First-principles data

| crystal | symmetry | system | theory | remark | result |
|---|---|---|---|---|---|
| K₂Mg₅In₃ | I4/mmm | - | DFT-r2SCAN | - | imaginary dielectric function ε_2 (interband only) at 0.5 eV 53; imaginary dielectric function ε_2 (interband only) at 0.75 eV 18; imaginary dielectric function ε_2 (interband only) at 1 eV 15; imaginary dielectric function ε_2 (interband only) at 1.25 eV 25; imaginary dielectric function ε_2 (interband only) at 1.5 eV 47; imaginary dielectric function ε_2 (interband only) at 2 eV 23 |
| TiTe₃ | P2₁/m | (100) slab | r2SCAN+rVV10 | - | WF 4.62 eV |
| Tl₂CuBrCl₃ | Immm | - | r2SCAN+rVV10 | - | Cu spin moment magnitude (with SOC) 0.53 μ_B |
| CaAl2C2 | P-3m1 | electrons | r2SCAN with spin–orbit coupling | The undoped crystal's own electrons and holes change the coefficient by 10 μV/K or more up to 10¹⁸ per cm³ at 900 K, and the second set's often at heavier doping and lower temperature too. Those values hang on the gap, and on giving electrons and holes the same relaxation time. r2SCAN usually makes a gap too narrow. HSE06 gives these bands a gap of 1.59 eV | Seebeck coefficient S at T = 600 K and doping concentration 1e+18 cm⁻³ -614 μV/K; Seebeck coefficient S at T = 600 K and doping concentration 1e+19 cm⁻³ -416 μV/K; Seebeck coefficient S at T = 600 K and doping concentration 1e+20 cm⁻³ -224 μV/K; Seebeck coefficient S at T = 600 K and doping concentration 1e+21 cm⁻³ -71 μV/K |